Simulation summary

Compound	Space group	Case	Theory	Remark	Result
HfMg₄Ge₃O₁₂	P1̄	-	PBEsol	-	ρ 5.823 g/cm³; mean nearest-neighbour distance 1.930 angstrom; lattice parameter along the a axis 5.043 angstrom; b-axis length 5.236 angstrom; lattice constant c 7.409 angstrom; average of the 8 shortest interatomic distances from the Mg site 2.311 angstrom
CoMo₄Ta₅	P4/mmm	-	r²SCAN	-	hyperbolic window width 0.00 eV; average interband ε₂ between 800 and 2500 nm 48
lead niobate	R3	-	r²SCAN	-	r2SCAN band gap before spin-orbit correction 3.17 eV
amorphous ZrO₂ with a largely disordered Tl₃Hf metal gate	-	-	r2SCAN with HSE06 band edges	a learned potential made the glass; doubtful	p-type Schottky barrier height 4.259 eV
Cu₂ErAs₂	P3̄m1	constrained to the UCu₂As₂ lattice	PBEsol	-	mean nearest-neighbour distance 2.494 angstrom; average of the 6 shortest interatomic distances from the Er site 2.862 angstrom
I-43d Bi4Si3O12(110) on F-43m SiC(110)	-	-	r2SCAN+rVV10 with HSE06 band edges	-	valence band offset of Bi₄Si₃O₁₂ with respect to SiC -2.12 eV
MoTi₂S₄	C2/m	-	r²SCAN	-	main component V_zz of the EFG tensor at Ti -2.42 ×10²¹ V/m²; η of the EFG at Ti 0.01; absolute value of eQV_zz/h at the titanium nucleus 14.5 MHz; maximum titanium nuclear quadrupole resonance (NQR) frequency 3.10 MHz; main component V_zz of the EFG tensor at Mo 7.37 ×10²¹ V/m²; η of the EFG at Mo 0.64
Ce3CdAlS7	P63	-	r2SCAN shifted to the HSE06 gap	-	direct absorption onset at α = 1 μm⁻¹ 3.41 eV; calculated absorption onset energy minus bandgap 0.18 eV; direct absorption onset at α = 10 μm⁻¹ 4.87 eV; absorption coefficient at 589 nm from direct transitions 0.00 per μm; maximum theoretical PV efficiency for a 0.5-micrometer-thick absorber (direct absorption only) 1.1 %
Ga₉Co₃Nd₂	Cmcm	-	r²SCAN	-	Nd 5d PDOS at E_F (states/eV/Nd atom) 0.54; Co 3d PDOS at E_F (states/eV/Co atom) 0.84; Ga 4s PDOS at E_F (states/eV/Ga atom) 0.022; Ga 4p PDOS at E_F (states/eV/Ga atom) 0.18
Sr₄RaCl₁₀	R3̄m	-	r2SCAN+rVV10	-	m_h (∥ ab) 2.0 mₑ; hole effective mass along the c axis 5.4 mₑ
BaSi/AlN(0001) interface	-	-	r²SCAN	-	specific interface energy γ_i 1.74 J/m^2
platinum(II) sulfate	I4̄	-	TM	-	volume 11.9 Å^3/atom
SnTe3	P4/nmm	(100) surface, 6.6 Å film	r²SCAN	-	calculated VBM–CBM gap 0.00 eV
BaIr2BAs	I4mm	-	r²SCAN	-	volume 19.5 Å^3/atom
Al₂Cu₂SeS₃	C2	Se_S, Wyckoff position 4c at (0.25, 0.27, 0.74), growth conditions giving the defect its lowest formation energy	r2SCAN with HSE06 band edges	-	formation energy with the Fermi level at midgap 0.02 eV
Ga₃CuP₂Se₂	P4̄m2	-	HSE06 with spin-orbit coupling where it matters, at 300 K	-	valence-band DOS effective mass m_d* from HSE06 0.64 mₑ